Calculated properties

Task: estimate the DFT-r2SCAN result for a (101)-oriented surface of MoW₂Ta (space group Immm, orthorhombic) (outermost layer a half-occupied layer of Mo, subsurface W).
Answer: shift of the outer Mo atoms toward the vacuum, relative to the slab midplane -0.19 Å